RaGa(BO3)F2 in P6_3/m
functional: r²SCAN
magnitude of e²qQ/h at the O site: 4.63 MHz
highest-frequency O NQR line: 1.39 MHz
principal EFG component V_zz at the F site: 6.33 ×10²¹ V/m²
electric field gradient asymmetry η at the fluorine nucleus: 0.00

VBr2Cl in Ama2
functional: HSE
largest single-site spin moment (m_max): 1.862 Bohr magnetons